Computed values

[GGA-PBEsol] hexagonal W₂AlC in P6₃/mmc, hexagonal: conventional cell volume = 104.5 Å³, number of atoms in the cell = 8
[PET-MAD-S 1.6+D3(BJ) (machine-learned potential)] trigonal In₉Al₂GaTe₃Se₉ in P31m, trigonal: conventional cell volume = 705.5 Å³, number of atoms in the cell = 24
[RPBE] tetragonal RbNaS in P4/nmm, tetragonal: conventional cell volume (Z = 2) = 184.1 Å³
[r²SCAN] monoclinic Na₂Pt₂P₂S₇O in Cm, monoclinic: conventional cell volume (Z = 2) = 644.4 Å³
[MACE-MPA-0 (machine-learned potential)] tetragonal SnSiO₄ in P4̄2₁m, tetragonal: conventional cell volume (12 atoms) = 122.1 Å³
[GGA-PBEsol] cubic YScF₆ in Fm3̄m, cubic: conventional cell volume (Z = 4) = 583.7 Å³, volume per atom = 18.24 Å³
[DFT-LDA] tetragonal MgB₂Se₄ in I4/m, tetragonal: conventional cell volume = 267.3 Å³, number of formula units Z = 2
[HSE] tetragonal Nb₇Mo in I4/mmm, tetragonal: conventional cell volume = 279.3 Å³, number of atoms in the cell = 16
[r2SCAN+D4] SbTeSe in C2/m: conventional cell volume (Z = 4) = 369.6 Å³
[MACE-MPA-0 (machine-learned potential)] monoclinic SnGe₂SiO₈ in C2, monoclinic: conventional cell volume = 406.1 Å³, number of atoms in the cell = 24
[GGA-PBEsol] monoclinic ZrNbO₄ in P2₁, monoclinic: conventional cell volume = 133.7 Å³, number of formula units Z = 2
[PET-MAD-S 1.6 (machine-learned potential)] AgLa2Y in I-4m2: conventional cell volume = 235.6 Å³, number of formula units Z = 2, volume per atom = 29.45 Å³
[PET-OMat-S (machine-learned potential)] orthorhombic TiTaNbMo₃ in Cmm2, orthorhombic: conventional cell volume (12 atoms) = 199.4 Å³
[GGA-PBEsol] orthorhombic La₂GaAl₂Sn in Ama2, orthorhombic: conventional cell volume = 1189 Å³, number of atoms in the cell = 48, volume per atom = 24.76 Å³
[HSE] tetragonal CaIn₂Te₄ in I4/m, tetragonal: conventional cell volume = 529.9 Å³, number of formula units Z = 2
[r²SCAN] H4NCl in P-43m: conventional cell volume = 55.55 Å³, number of atoms in the cell = 6, volume per atom = 9.259 Å³
[rev-vdW-DF2] monoclinic SrGeNb₂O₈ in C2/m, monoclinic: conventional cell volume = 364.1 Å³, number of formula units Z = 2, volume per atom = 15.17 Å³
[r2SCAN+rVV10] triclinic BaGa₂SiS₆ in P1, triclinic: conventional cell volume (10 atoms) = 226.9 Å³
[GGA-PBEsol] monoclinic Mg₃AlGaO₆ in Cm, monoclinic: conventional cell volume = 239.1 Å³, number of formula units Z = 2
[HSEsol] rhombohedral CdAlSbTe in R3m, rhombohedral: conventional cell volume (hexagonal axes) = 372.6 Å³, number of formula units Z = 3
[r2SCAN+U] rhombohedral MgMoF₆ in R3̄, rhombohedral: conventional cell volume (hexagonal axes) = 318.5 Å³, number of formula units Z = 3, volume per atom = 13.27 Å³
[PET-OMat-S (machine-learned potential)] SnGe3 in Pmn21: conventional cell volume = 215.5 Å³, number of atoms in the cell = 8
[r²SCAN] orthorhombic Sr₂BiVO₆ in Cmc2₁, orthorhombic: conventional cell volume = 662.0 Å³, number of atoms in the cell = 40
[GFN1-xTB (tight binding)] rhombohedral gallium arsenide (GaAs) in R3̄m, rhombohedral: conventional cell volume (hexagonal axes, 12 atoms) = 305.5 Å³
[r2SCAN+rVV10] monoclinic C₈H₇NO₃S in P2₁/m, monoclinic: conventional cell volume = 404.4 Å³, number of atoms in the cell = 40
[MACE-MPA-0 (machine-learned potential)] monoclinic CSi₅ in C2/m, monoclinic: conventional cell volume = 405.0 Å³, number of atoms in the cell = 24
[optB88-vdW] ZrTi3S8 in R-3m: conventional cell volume (hexagonal axes) = 728.7 Å³, number of formula units Z = 3
[r²SCAN] monoclinic YbWN₃ in C2/c, monoclinic: conventional cell volume (Z = 8) = 600.0 Å³, volume per atom = 15.00 Å³
[r2SCAN+U] rhombohedral Ca₇YCo₂O₁₂ in R3, rhombohedral: conventional cell volume (hexagonal axes) = 799.3 Å³, number of formula units Z = 3
[r²SCAN] Na2RuTaO6 in P21/c: conventional cell volume = 223.8 Å³, number of atoms in the cell = 20
[r2SCAN+rVV10] C17H17BrO5 in P21: conventional cell volume (Z = 2) = 748.8 Å³
[r2SCAN+rVV10] rock-salt sodium fluoride: conventional cell volume (Z = 4) = 95.52 Å³